Simulation summary

We ran r²SCAN on cubic Ta5W3 (Im-3m) and found that its cell volume per atom is 17.1 Å3/atom.